DFT results

At the DFT-r2SCAN level, Er2Cu3In5 in Cmc21 shows a cell volume V of 810.4 Å³ and a number of formula units Z of 4.
According to DFT-HSE06, C4Nb3 in No. 71 has a cell volume V of 143.2 Å³ and a number of atoms in the cell of 14.
According to DFT-PBE, AlF5K2 in No. 123 has a cell volume V of 134.6 Å³, a number of formula units Z of 1 and a volume per atom of 16.83 Å³.
At the DFT-r2SCAN level, ordered Co2Ge0.5Si0.5 in No. 187 shows a cell volume V (6 atoms) of 64.57 Å³.
According to r2SCAN+rVV10, Ni3PTi in No. 129 has a cell volume V (10 atoms) of 115.5 Å³.
At the DFT-r2SCAN level, Cu4Al3Te7 in Imm2 shows a cell volume V (Z = 2) of 757.4 Å³.
At the SevenNet-l3i5+D3(BJ) (machine-learned potential) level, Al2Se5Zn2 in No. 164 shows a cell volume V (9 atoms) of 199.8 Å³.
At the DFT-r2SCAN level, InPd6Sr12 in No. 204 shows a cell volume V (38 atoms) of 1319 Å³.
At the r2SCAN+rVV10 level, CoFe2Ir in No. 225 shows a cell volume V (Z = 4) of 200.8 Å³ and a volume per atom of 12.55 Å³.
At the MACE-MPA-0 (machine-learned potential) level, Ba2AgCu in R3m shows a cell volume V (hexagonal axes) of 487.4 Å³ and a number of formula units Z of 3.
At the DFT-r2SCAN level, PbCd2Se3 in C2/c shows a cell volume V (Z = 4) of 602.3 Å³.
At the r2SCAN+rVV10 level, MoP in P-6m2 shows a cell volume V (Z = 1) of 28.70 Å³.
According to r2SCAN+rVV10, La2Sc3S6 in C2/m has a cell volume V of 489.9 Å³, a number of formula units Z of 2 and a volume per atom of 22.27 Å³.
According to DFT-r2SCAN, Rb3TaSe3Te in Cmc21 has a cell volume V (Z = 4) of 1230 Å³.
At the r2SCAN+rVV10 level, K2ZnSiTe4 in I-42m shows a cell volume V of 498.9 Å³ and a number of formula units Z of 2.
According to AM05, Co3PtSi8 in No. 221 has a cell volume V (12 atoms) of 158.3 Å³.